Calculated properties

Within r2SCAN+rVV10, La6MgTe8 (Fm-3m) is found to have a heat of formation of -1.72 eV per atom.